Calculated properties

r²SCAN run on KCuTiSe₃ in No. 11 finished: n-type DOS effective mass = 1.9 m_0, conduction band effective density of states N_c at 300 K = 6.6e+19 cm⁻³, energy difference between the first and second conduction bands = 0.04 eV, hole mass = 0.81 m_0, hole DOS effective mass = 1.7 m_0, effective valence band density of states (300 K) = 5.7e+19 cm⁻³
Boltzmann equation in r2SCAN+rVV10 run on Mg₃Se₂S in No. 9 finished: κ_ph anisotropy ratio (max/min, 300 K, r2SCAN-BTE) = 1.21, 300 K lattice thermal conductivity (LTC) in the lowest-κ direction from r2SCAN Boltzmann transport calculations = 11.11 W m-1 K-1, average relative linewidth ⟨Γ/ω⟩ at 300 K from the r2SCAN phonon Boltzmann equation = 0.77 %, average κ_L at 300 K (BTE, r2SCAN) = 12.29 W m-1 K-1, average κ_lat (r2SCAN+vdW, 300 K, grain size 20 nm) = 2.95 W m-1 K-1
r2SCAN+rVV10 run on Cs₂CaCl₃F in No. 71 finished: electron effective mass along the a axis = 0.40 m_0, electron m* (∥ b) = 0.44 m_0, electron effective mass along c = 0.49 m_0
MS1 run on U3O8 in Cmmm, +0.75% biaxial strain in the (010) plane finished: maximum spin magnetic moment on a single atom = 0.864 μB, E_strain = 1.415 meV atom⁻¹, mean in-plane stress σ_∥ (positive = tensile) = 2.613 GPa
HSE06 + SOC run on MgS₂O₆F₂ in No. 147, conduction electrons finished: largest ratio of power factor to scattering time at 300 K = 3.2 ×10¹⁰ W/(m K² s), largest ratio of power factor to scattering time at 600 K = 8.9 ×10¹⁰ W/(m K² s), largest ratio of power factor to scattering time at 900 K = 16 ×10¹⁰ W/(m K² s)
WC run on Mg₃In₂Sn₃ in No. 71 finished: D(E) averaged from about 0.2 eV below to about 0.2 eV above E_F = 0.410 states/eV per atom
r²SCAN run on AlInBi₄Se₈ in No. 10 finished: shortest center-to-vertex distance in the In coordination polyhedron = 2.744 Å, longest In–X distance (X = first-shell neighbor) = 2.828 Å
r2SCAN+U shifted to the HSE06 gap run on CsUF6 in R-3 finished: refractive index for 589 nm light polarised normal to the c axis = 1.55, refractive index along the c axis at 589 nm = 1.57
r2SCAN+U run on Co3(BO3)(PO4) in Cm finished: largest spin magnetic moment in an atom-centered sphere = 2.60 μB, stabilization energy of the best altermagnetic state over the best competing magnetic state = -2.1 meV per magnetic atom
r²SCAN run on Y₂Te₄O₁₁ in No. 15 finished: E above hull = 0.0 meV atom⁻¹, atomization energy per atom = 4.85 eV/atom, crystal density = 5.80 g cm⁻³, formation enthalpy with spin-orbit coupling = -1.982 eV/atom
r²SCAN run on Zr₃Pd₂CuAl₃ in No. 189 finished: magnitude of the Pd quadrupole coupling constant = 122 MHz, frequency of the uppermost Pd NQR line = 36.6 MHz, electric field gradient (EFG) V_zz at copper nuclei = 1.99 ×10²¹ V/m², quadrupole asymmetry parameter for copper = 0.00, magnitude of the Cu quadrupole coupling constant = 10.6 MHz, frequency of the uppermost Cu NQR line = 5.29 MHz
r2SCAN+rVV10 run on P42/mnm RuIn3(101) on Ama2 Sr2SnS4(010) finished: work per unit area to separate the interface into two free surfaces = 0.925 J m-2, shortest interfacial contact distance = 2.47 Å, interfacial dipole = 1.63 eV